Task: estimate the r²SCAN+rVV10 result for C2SO4F4 in P21/c.
Answer: unit cell volume (Z = 4) 561.4 Å³ and volume per atom 12.76 Å³

Q: What does r²SCAN+rVV10 give for Ta10Sb5As2I in Pm?
A: The unit cell volume is 364.1 Å³, the number of atoms in the cell is 18 and the volume per atom is 20.23 Å³.